First-principles data

crystal, space group, case, theory, remark, result
La2Rh2Sn, Immm, -, r²SCAN, -, field gradient Vzz (La) 7.37 ×10²¹ V/m²; field gradient's asymmetry (La) 0.28; quadrupole coupling size (La) 36.7 MHz; highest NQR line (La) 7.81 MHz; field gradient Vzz (Rh) 12.2 ×10²¹ V/m²; field gradient's asymmetry (Rh) 0.41
Bi2CaO4, C2/m, -, HSE06, -, theoretical least direct gap 3.92 eV
calcite-type AlBO3, -, "(01-12) facet, half a layer of BO termination above O", r²SCAN, -, theoretical gap at face 5.74 eV
LaHfSbO6, P312, "(11-20) surface, 5.4 Å film", r²SCAN, -, surface ionization energy 6.92 eV
Ag2LaSc, P4/mmm, -, r²SCAN, -, width of hyperbolic range 0.00 eV; mean interband ε2 from 800 to 2500 nm 35
ordered Mg0.25Hg0.75Te, P-43m, -, r²SCAN, doubtful: two programs disagree under PBEsol, mean linear thermal expansion coefficient at 300 K 6.218 10⁻⁶/K
AlCuPtRh, P42/mmc, -, HSE06, -, lowest optical phonon at the zone centre (negative if imaginary) 78.26 cm⁻¹
F6NiRb4, R-3c, -, r2SCAN+U, -, energy above hull 16 meV/atom; density 4.14 g/cm³